1. CaPb3Se4 (Cmmm): DFT (r2SCAN) vertical energy gap from the conduction band edge to the next band up 0.29 eV, minimum VB1–VB2 splitting over states near the VBM 1.28 eV, smallest principal effective mass of holes 0.13 mₑ, effective hole mass m_h* along the direction of largest mass 0.20 mₑ, energy separation between the VBM and the opposite-spin valence band edge 0.00 eV, energy separation between the highest and second-highest valence bands at the VBM k-point 1.45 eV